CaY<sub>2</sub> [Cmcm, no. 63] / r2SCAN / Drude plasma frequency: 2.05 eV / RMS Fermi velocity: 2.86 ×10⁵ m/s / ρλ: 36.1 ×10⁻¹⁶ Ω m² / lowest plasma frequency ω<sub>p</sub>: 1.33 eV / Drude plasma energy (maximum over directions): 2.84 eV / resistivity scaling figure of merit ρλ for the best axis: 20.2 ×10⁻¹⁶ Ω m²
Ti<sub>2</sub>Rh<sub>5</sub>GaB<sub>2</sub> [P4/mbm, no. 127] / r2SCAN / Drude plasma frequency: 3.11 eV / RMS Fermi velocity: 3.15 ×10⁵ m/s / ρλ: 17.1 ×10⁻¹⁶ Ω m² / lowest plasma frequency ω<sub>p</sub>: 1.14 eV / Drude plasma energy (maximum over directions): 5.14 eV / resistivity scaling figure of merit ρλ for the best axis: 6.58 ×10⁻¹⁶ Ω m²
CrRuIr<sub>2</sub> [Pmm2, no. 25] / r2SCAN / Drude plasma frequency: 5.29 eV / RMS Fermi velocity: 5.14 ×10⁵ m/s / ρλ: 9.57 ×10⁻¹⁶ Ω m² / lowest plasma frequency ω<sub>p</sub>: 4.29 eV / Drude plasma energy (maximum over directions): 5.80 eV / resistivity scaling figure of merit ρλ for the best axis: 8.17 ×10⁻¹⁶ Ω m²
Ti<sub>8</sub>MoSb<sub>2</sub> [Immm, no. 71] / r2SCAN / Drude plasma frequency: 1.70 eV / RMS Fermi velocity: 1.81 ×10⁵ m/s / ρλ: 34.1 ×10⁻¹⁶ Ω m² / lowest plasma frequency ω<sub>p</sub>: 1.16 eV / Drude plasma energy (maximum over directions): 1.91 eV / resistivity scaling figure of merit ρλ for the best axis: 27.7 ×10⁻¹⁶ Ω m²